Computed values

At the r²SCAN+rVV10 level, S2I2O11 (space group Pna21) shows an energy above hull of 8 meV/atom, a cohesive energy of 3.49 eV/atom, a density of 3.83 g/cm³ and a formation energy with spin-orbit coupling of -0.792 eV/atom.
According to r²SCAN+U, ScMnF₅ (space group C2/c, #15) has an energy above hull of 42 meV/atom and a density of 3.26 g/cm³.
According to r²SCAN+U, ULiIBr₄ (space group C2/m, #12) has an energy above hull of 45 meV/atom and a density of 3.93 g/cm³.
According to r²SCAN+rVV10, CaTlSeCl (space group R3m, #160) has an energy above hull of 21 meV/atom, a cohesive energy of 3.92 eV/atom, a density of 5.09 g/cm³ and a formation energy with spin-orbit coupling of -1.746 eV/atom.
At the r²SCAN level, Tl-1212 Cu₂PrBa₂TlO₇ (remark: 4f levels left out) shows an energy above hull of 0.0 meV/atom, a density of 7.43 g/cm³, a net moment without 4f moments of 0.00 μB per formula unit and a formation energy with spin-orbit coupling of -2.004 eV/atom.
According to r²SCAN+rVV10, AuRb₂I₅ (space group I4mm, #107) has an energy above hull of 25 meV/atom, a cohesive energy of 2.48 eV/atom, a density of 4.97 g/cm³ and a formation energy with spin-orbit coupling of -0.876 eV/atom.
According to r²SCAN, RhMgBa₃O₆ (space group R3̄c, #167) has an energy above hull of 0.0 meV/atom, a cohesive energy of 5.19 eV/atom and a density of 6.28 g/cm³.
According to r²SCAN+rVV10, Pu₂CuRbSe₄ (space group Cmcm, #63) has an energy above hull of 0.0 meV/atom, a cohesive energy of 4.47 eV/atom, a density of 7.29 g/cm³ and a formation energy with spin-orbit coupling of -1.550 eV/atom.
According to r²SCAN, TaInO₃ (space group C2/m, #12) has an energy above hull of 79 meV/atom, a cohesive energy of 6.19 eV/atom, a density of 6.72 g/cm³ and a formation energy with spin-orbit coupling of -2.410 eV/atom.
At the r²SCAN+U level, PuTlCsCl₆ (space group Cc, #9) shows an energy above hull of 9 meV/atom and a density of 4.51 g/cm³.
At the r²SCAN level, Lu₃FrF₁₀ (space group P3m1, #156) shows an energy above hull of 0.0 meV/atom, a density of 6.61 g/cm³ and a formation energy with spin-orbit coupling of -4.185 eV/atom.
According to r²SCAN+rVV10, C₈H₈N₄S (space group P1̄, #2) has an energy above hull of 235 meV/atom, a cohesive energy of 4.86 eV/atom and a density of 1.60 g/cm³.
At the r²SCAN level, TbPmS₃ (space group Pnma, #62) (remark: 4f levels left out) shows an energy above hull of 0.0 meV/atom and a density of 5.88 g/cm³.
At the r²SCAN level, Na₈As₂S (space group C2/m, #12) shows an energy above hull of 36 meV/atom, a cohesive energy of 2.29 eV/atom and a density of 2.33 g/cm³.
At the r²SCAN level, Na5Pr4Si4O16F (space group I-4) (remark: 4f levels left out) shows an energy above hull of 0.0 meV/atom and a density of 4.46 g/cm³.
According to r²SCAN+rVV10, CsGeNbS5 (space group P-1) has an energy above hull of 10 meV/atom, a cohesive energy of 4.37 eV/atom and a density of 3.65 g/cm³.